Compound & Space group & Case & Theory & Remark & Lowest stable charge [e] \\
\hline
β-Ga2O3 & C2/m & Li on Ga's site next to S on O's site & HSE & shallow levels aren't counted & -2 \\